[r2SCAN] strontium magnesium hafnium nitride (SrMg2Hf3N6) [P-3m1, trigonal]: unit cell volume (12 atoms) = 146.3 Å³, volume per atom = 12.19 Å³
[PBE+D3(BJ)] MgHg4SSe4 [Imm2, orthorhombic] (remark: doubtful: the cell isn't fully relaxed): unit cell volume = 565.9 Å³, number of formula units Z = 2
[PBE] B2 CsCl: unit cell volume = 74.41 Å³, number of atoms in the cell = 2, volume per atom = 37.21 Å³
[PBEsol] titanium vanadium germanide (TiVGe) [I4/mmm, tetragonal]: unit cell volume = 175.7 Å³, number of atoms in the cell = 12
[HSE06] KHg2BSe2S2 [Pmn21, orthorhombic]: unit cell volume (Z = 2) = 386.4 Å³, volume per atom = 24.15 Å³
[HSE06] Cs2Cd2ZnSnSb4 [C222, orthorhombic]: unit cell volume (20 atoms) = 778.2 Å³
[PBEsol] rubidium lanthanum yttrium telluride (Rb2LaYTe4) [P2/m, monoclinic]: unit cell volume = 302.5 Å³, number of atoms in the cell = 8
[SevenNet-0 (machine-learned potential)] copper cadmium gallium telluride (CuCd2GaTe4) [I-42m, tetragonal]: unit cell volume = 511.9 Å³, number of formula units Z = 2, volume per atom = 31.99 Å³
[PBE] half-Heusler TaFeSb: unit cell volume = 210.9 Å³, number of formula units Z = 4
[r2SCAN+rVV10] barium indium arsenide (BaIn2As2) [P63/mmc, hexagonal]: unit cell volume (10 atoms) = 298.3 Å³
[WC] Ag2ZnSnS3Te [Cm, monoclinic]: unit cell volume (Z = 2) = 385.5 Å³
[PET-OMat-S (machine-learned potential)] ZrPd2Mg intermetallic [Fm-3m, cubic]: unit cell volume (16 atoms) = 282.1 Å³